Computed values

BN [Fmm2, No. 42], (010)-plane biaxial strain: -1.5%
functional: rev-vdW-DF2
longest distance from B to its first shell of neighbours: 1.428 Å
strain normal to the (010) plane: -0.133 %